Simulation summary

Formula & Symmetry & Functional & Result \\
\hline
CrTiO$_{4}$H & Pmc2$_{1}$ & r2SCAN+U & total magnetic moment 0.00 μB/formula unit \\
calcium manganese oxide CaMn$_{2}$O$_{3}$ & P-3m1 & r2SCAN+U & magnetic moment 0.00 μB per formula unit \\
NbNi$_{3}$Pt$_{4}$ intermetallic & I4/mmm & DFT-r2SCAN & magnetic moment 0.00 μB per formula unit \\
beryllium indium gallium fluoride BeInGaF$_{4}$ & Pnma & DFT-r2SCAN & total magnetic moment per formula unit 0.00 μB \\